DFT results

cubic Cd$_{7}$Te$_{8}$Zn (F-43m, No. 216), (210) surface, Te (out of 3 Te) termination above Te, from the bulk band edges / HSE06 hybrid DFT / surface ionization energy: 6.13 eV
zircon-type hafnium silicate, Si 2p3/2 core level / HSE06 hybrid DFT / binding energy from the valence band top: 98.25 eV